Simulation summary

Calculations on the Rh-Zn compound Rh$_5$Zn$_6$ (space group Immm) with DFT (r2SCAN) yield an energy above hull (E$_{hull}$) of 67 meV/atom, an E$_{coh}$ of 3.65 eV per atom, a density of states at the Fermi level of 0.51 per eV per atom, a bare Sommerfeld coefficient of 13.3 mJ/(mol K²) and a mass density of 9.71 g cm⁻³.
Calculations on the calcium yttrium tantalum nitride Ca$_3$Y$_2$TaN$_6$ (space group C2/m) with DFT (r2SCAN) yield an energy above hull (E$_{hull}$) of 76 meV/atom, an E$_{coh}$ of 5.74 eV per atom, a density of states at the Fermi level of 0.56 per eV per atom, a bare Sommerfeld coefficient of 16.0 mJ/(mol K²), a mass density of 5.61 g cm⁻³ and an energy of formation including the spin-orbit interaction of -1.471 eV per atom.
With r2SCAN+rVV10, we obtain for non-crystalline In–Si–As–S (10 at.% In, 13 at.% Si, 6 at.% As and 71 at.% S) (remark: a learned potential made the glass) a vibrational contribution to the entropy at 300 K of 3.70 k_B per atom and a ZPE of 45.0 meV/atom.
Calculations on Ta2PtGa3 (space group P63/mmc) with DFT (r2SCAN) yield an energy above hull (E$_{hull}$) of 55 meV/atom, an E$_{coh}$ of 5.47 eV per atom, a density of states at the Fermi level of 0.30 per eV per atom, a bare Sommerfeld coefficient of 4.20 mJ/(mol K²), a mass density of 13.82 g cm⁻³ and an energy of formation including the spin-orbit interaction of -0.441 eV per atom.
Calculations on gadolinium pyrosilicate (Gd$_2$Si$_2$O$_7$) (space group P2$_1$/c) with DFT (r2SCAN) yield a constant-volume heat capacity (Cv, 50 K) of 30 J/(mol K), a constant-volume heat capacity (Cv, 100 K) of 77 J/(mol K), a constant-volume heat capacity (Cv, 200 K) of 146 J/(mol K), a constant-volume heat capacity (Cv, 298 K) of 188 J/(mol K), a constant-volume heat capacity (Cv, 600 K) of 243 J/(mol K) and a constant-volume heat capacity (Cv, 1000 K) of 262 J/(mol K).
With DFT (r2SCAN), we obtain for Gd$_3$SbO$_7$ (space group Cmcm) a phonon contribution to the entropy (T = 50 K) of 21 J/(mol K), a phonon contribution to the entropy (T = 100 K) of 69 J/(mol K), a phonon contribution to the entropy (T = 200 K) of 165 J/(mol K), a phonon contribution to the entropy (T = 298 K) of 244 J/(mol K), a phonon contribution to the entropy (T = 600 K) of 412 J/(mol K) and a phonon contribution to the entropy (T = 1000 K) of 547 J/(mol K).
Calculations on the barium nickel oxide Ba$_4$NiO$_6$ (space group R$\bar{3}$c) with r2SCAN+U yield a constant-volume heat capacity (Cv, 50 K) of 60 J/(mol K), a constant-volume heat capacity (Cv, 100 K) of 124 J/(mol K), a constant-volume heat capacity (Cv, 200 K) of 205 J/(mol K), a constant-volume heat capacity (Cv, 298 K) of 238 J/(mol K), a constant-volume heat capacity (Cv, 600 K) of 264 J/(mol K) and a constant-volume heat capacity (Cv, 1000 K) of 271 J/(mol K).
With DFT (r2SCAN), we obtain for CuGa$_2$ with 3/7 of the Cu sublattice occupied by Pt a ΔV/V on formation from the elements of -7.52 %, an enthalpy of formation from the elements of -0.271 eV/atom and an energy above competing phases of 0.045 eV/atom.
Calculations on Sc$_5$As$_2$Se$_2$ (space group Cmce) with DFT (r2SCAN) yield an energy above hull (E$_{hull}$) of 132 meV/atom, an E$_{coh}$ of 4.88 eV per atom, a density of states at the Fermi level of 0.59 per eV per atom, a bare Sommerfeld coefficient of 12.42 mJ/(mol K²) and a mass density of 5.00 g cm⁻³.
With PBEsol+DMFT, we obtain for Fe5Sn2Si (space group Cmmm) (+1.5% uniaxial strain along [010]) (remark: not the ground state) a Sommerfeld coefficient of 64.200 mJ/(mol K²).
With PBEsol+DMFT, we obtain for full-Heusler ScCo$_2$Sn a Sommerfeld coefficient of 37.496 mJ/(mol K²).
With DFT (r2SCAN), we obtain for the Ba-Rh-Sn compound BaRhSn$_5$ (space group P4/mmm) an energy above hull (E$_{hull}$) of 114 meV/atom, an E$_{coh}$ of 3.76 eV per atom, a density of states at the Fermi level of 0.27 per eV per atom, a bare Sommerfeld coefficient of 4.48 mJ/(mol K²), a mass density of 7.55 g cm⁻³ and an energy of formation including the spin-orbit interaction of -0.357 eV per atom.
With DFT (r2SCAN), we obtain for the calcium scandium indium oxide Ca$_2$ScInO (space group P4/mmm) an energy above hull (E$_{hull}$) of 43 meV/atom, an E$_{coh}$ of 4.23 eV per atom, a density of states at the Fermi level of 0.13 per eV per atom, a bare Sommerfeld coefficient of 1.55 mJ/(mol K²) and a mass density of 4.09 g cm⁻³.
With r2SCAN+rVV10, we obtain for the bismuth indium telluride Bi$_3$InTe$_4$ (space group Pm) an energy above hull (E$_{hull}$) of 29 meV/atom, an E$_{coh}$ of 2.79 eV per atom, a density of states at the Fermi level of 0.15 per eV per atom, a bare Sommerfeld coefficient of 2.72 mJ/(mol K²), a mass density of 7.67 g cm⁻³ and an energy of formation including the spin-orbit interaction of -0.218 eV per atom.
Calculations on the Ru-Rh compound RuRh$_8$ (space group I4/mmm) with PBEsol+DMFT yield a Sommerfeld coefficient of 29.043 mJ/(mol K²).
Calculations on La$_5$CO$_4$ (space group I4/m) with DFT (r2SCAN) yield an energy above hull (E$_{hull}$) of 3 meV/atom, an E$_{coh}$ of 6.40 eV per atom, a density of states at the Fermi level of 0.36 per eV per atom, a bare Sommerfeld coefficient of 8.4 mJ/(mol K²) and a mass density of 7.17 g cm⁻³.
With PBEsol+DMFT, we obtain for the Fe-Co-Mn compound Fe$_2$CoMn$_3$ (space group P2/m) (remark: not the ground state) a Sommerfeld coefficient of 39.078 mJ/(mol K²).
Calculations on Mg2SnGeO6 (space group R3) with PET-OMAD-S (machine-learned potential) yield a coefficient of linear expansion at 300 K averaged over the three principal axes of 8.398 ×10⁻⁶ K⁻¹, an overall Grueneisen parameter (T = 300 K) of 1.337, a molar heat capacity at constant pressure and 300 K of 187.2 J/(mol K) and a S_298.15 of 157.3 J/(mol K).
With PBEsol+DMFT, we obtain for a slab model of the (100) surface of Ti-Pd-Ag compound Ti$_2$Pd$_2$Ag (about 15 Å thick (on the ordered crystal's own axes)) a Sommerfeld coefficient of 19.395 mJ/(mol K²).
With DFT (PBEsol), we obtain for the V-Pd-Ag compound VPd$_2$Ag (space group P4/mmm) a lowest zone-centre optic mode frequency (negative when imaginary) of 100.3 cm⁻¹, a coefficient of linear expansion at 300 K averaged over the three principal axes of 11.64 ×10⁻⁶ K⁻¹, an overall Grueneisen parameter (T = 300 K) of 2.249, a molar heat capacity at constant pressure and 300 K of 99.52 J/(mol K) and a S_298.15 of 139.76 J/(mol K).
With DFT (r2SCAN), we obtain for Ba2Pd3ZnSn4 (space group P-4m2) an energy above hull (E$_{hull}$) of 40 meV/atom, an E$_{coh}$ of 3.77 eV per atom, a density of states at the Fermi level of 0.47 per eV per atom, a bare Sommerfeld coefficient of 11.0 mJ/(mol K²), a mass density of 7.64 g cm⁻³ and an energy of formation including the spin-orbit interaction of -0.675 eV per atom.
With DFT (r2SCAN), we obtain for the rubidium potassium actinium fluoride Rb$_2$KAcF$_8$ (space group I$\bar{4}$m2) an energy above hull (E$_{hull}$) of 128 meV/atom, an E$_{coh}$ of 3.99 eV per atom, a density of states at the Fermi level of 0.31 per eV per atom, a bare Sommerfeld coefficient of 8.9 mJ/(mol K²), a mass density of 4.11 g cm⁻³ and an energy of formation including the spin-orbit interaction of -2.916 eV per atom.
With r2SCAN+rVV10, harmonic, we obtain for the zirconium tin telluride ZrSnTe$_4$ (space group P2/m) an upper-to-lower edge frequency ratio of the lowest phonon band gap (r2SCAN, 1 if no gap) of 1, a r2SCAN ZPE of 18.5 meV/atom, a vibrational entropy S$_{vib}$ at 298 K (r2SCAN) of 282.0 J/(mol K) and a C$_V$ per unit volume at 298 K (r²SCAN, harmonic) of 1.252 MJ/(m³·K).
With DFT (r2SCAN), we obtain for the Ag-Ga compound AgGa$_7$ (space group Fm$\bar{3}$m) an energy above hull (E$_{hull}$) of 127 meV/atom, an E$_{coh}$ of 2.72 eV per atom, a density of states at the Fermi level of 0.28 per eV per atom, a bare Sommerfeld coefficient of 5.28 mJ/(mol K²) and a mass density of 7.04 g cm⁻³.